Simulation summary

Compound & Symmetry & Case & Functional & Remark & Result \\
\hline
CoIrNi2 & P2/m & - & r²SCAN & - & electric field gradient Vzz at Co 4.22 ×10²¹ V/m²; Co NQCC (absolute value) 42.8 MHz; highest Co NQR frequency 9.11 MHz \\
NaAgCdPbO4 & I-4 & - & SevenNet-l3i5 (machine-learned potential) & - & lowest Γ-point phonon frequency excluding acoustic modes (imaginary reported as negative) 44.17 cm^-1 \\
PdTiTeO6 & P-31c & at 300 K & r²SCAN & - & frequency at which the normalised accumulated lattice thermal conductivity reaches 50% 65 cm^-1; frequency at which the normalised accumulated lattice thermal conductivity reaches 90% 159 cm^-1 \\
La2AgSn & P4/mmm & - & r²SCAN & - & interband contribution to ε2 at 0.5 eV 32; interband contribution to ε2 at 0.75 eV 35; interband contribution to ε2 at 1 eV 30; interband contribution to ε2 at 1.25 eV 27; interband contribution to ε2 at 1.5 eV 23; interband contribution to ε2 at 2 eV 16 \\
cubic TiW(100) [bcc (100)]/tetragonal SnO2(100) junction & - & - & r2SCAN+rVV10 & - & shortest nearest-neighbour distance across the interface 1.89 angstrom; interface dipole -1.91 eV \\
InMnTe3Y & Cmcm & - & r2SCAN+rVV10 & - & Y 4d PDOS per atom integrated over occupied states 1.9; Mn 3d PDOS per atom integrated over occupied states 5.4; centre of gravity of the occupied Mn 3d states with respect to the top of the valence band -3.36 eV; In 5s PDOS per atom integrated over occupied states 1.9; centre of gravity of the occupied In 5s states with respect to the top of the valence band -3.43 eV; In 5p PDOS per atom integrated over occupied states 1.1 \\
GaNiO3 & P-1 & at a temperature of 300 K & r2SCAN+U & - & intragrain lattice thermal conductivity along a for a grain size of 100 nm 8.4 W/(m K); κL along b in a single 100 nm grain 8.0 W/(m K); grain-interior phonon thermal conductivity parallel to c at 100 nm grain size 8.8 W/(m K) \\
Fe2La5N7Nb2Si2 & I4/mmm & double counting: fixed, bands: r2scan, kelvin: 600 & r2SCAN+DMFT at 600 K with a fixed double counting, paramagnetic & - & gap in the paramagnetic DMFT spectral function 0.0 eV; largest long-lived local moment along one axis in paramagnetic DMFT 0.90 μB; largest unscreened (instantaneous) local moment along one axis within DMFT 1.94 μB \\
C5H12N2S & P2_1/c & pressurized to 1 GPa & r2SCAN+D4 & - & hole effective mass (harmonic mean over directions) 3.114 m_e \\
Sr(AsF3)(AsF6)2 & P212121 & - & r²SCAN & - & CBM effective mass 3.20 m_e \\
CoMnZn4 & P4/mmm & -3% axial strain in the [100] direction & PBEsol+DMFT & - & largest long-lived d-shell local moment in the paramagnetic state 2.754 μB; largest instantaneous d-shell magnetic moment 3.075 μB \\
B4Fe5Y2 & Fmmm & - & r²SCAN & - & unscreened Drude plasma frequency ħω_p 2.40 eV; unscreened plasma energy (minimum over polarisation directions) 1.97 eV; lowest bulk plasmon energy 16.47 eV; total solar absorptance of an opaque surface 49 %; visible light transmittance of a 10 nm film 28 %; width of the energy range where the principal components of Re ε differ in sign 0.00 eV \\
As2K2V & Ibam & at a temperature of 300 K & r2SCAN+rVV10 & - & median group velocity of heat-carrying phonons along the direction of highest thermal conductivity 2.3 km s⁻¹; median phonon scattering time for heat-carrying modes in the direction of best heat conduction 5.0 ps \\
AgCuS4Sn2 & Fmm2 & - & r²SCAN & - & reflectance dip wavelength 430 nm; minimum reflectance of the dip 23 % \\
TiSSe & Cc & - & vdW-DF-cx & doubtful: it includes the strain energy of another functional's geometry & energy difference ΔE with respect to the I212121 ordered configuration -0.752 meV/atom \\
FeGeHf (11-20) surface & P-62m & - & r²SCAN & - & specific surface energy 2.2 J/m² \\